Simulation summary

ScTaGe (I4/mmm) was studied in r2SCAN, where its worst-axis resistivity scaling figure of merit ρ0 × λ equals 35.3 ×10⁻¹⁶ Ω m². Within r2SCAN, V5Pd (Cmmm) is found to have a worst-axis resistivity scaling figure of merit ρ0 × λ of 20.5 ×10⁻¹⁶ Ω m². NaAm₅Se₈ (I4̄) was studied in r²SCAN+rVV10, where its worst-axis resistivity scaling figure of merit ρ0 × λ equals 71.2 ×10⁻¹⁶ Ω m² and its degree of transport spin polarisation equals 100 %. Within r2SCAN, Sr₅Zn₄Ga (P4/mmm) is found to have a worst-axis resistivity scaling figure of merit ρ0 × λ of 23.4 ×10⁻¹⁶ Ω m². Within r²SCAN+rVV10, Ca₃LaSe₄ (Cmmm) is found to have a worst-axis resistivity scaling figure of merit ρ0 × λ of 36.3 ×10⁻¹⁶ Ω m². Within r2SCAN, La₂ScAg (Imm2) is found to have a worst-axis resistivity scaling figure of merit ρ0 × λ of 21.9 ×10⁻¹⁶ Ω m². RbPtPb (C2/m) was studied in r2SCAN, where its worst-axis resistivity scaling figure of merit ρ0 × λ equals 194 ×10⁻¹⁶ Ω m². Mg2ZrPd9 (P4/mmm) was studied in r2SCAN, where its worst-axis resistivity scaling figure of merit ρ0 × λ equals 15.7 ×10⁻¹⁶ Ω m². Within r2SCAN, Sr₃Ag₂Al₇ (R3̄m) is found to have a worst-axis resistivity scaling figure of merit ρ0 × λ of 23.7 ×10⁻¹⁶ Ω m². Within r2SCAN, Pd7BiP2 (I4/mmm) is found to have a worst-axis resistivity scaling figure of merit ρ0 × λ of 98.2 ×10⁻¹⁶ Ω m². Ti3Mo2Ga (Cmmm) was studied in r2SCAN, where its worst-axis resistivity scaling figure of merit ρ0 × λ equals 16.5 ×10⁻¹⁶ Ω m². Within r2SCAN, Y₂ScIn (P2₁/m) is found to have a worst-axis resistivity scaling figure of merit ρ0 × λ of 71.9 ×10⁻¹⁶ Ω m².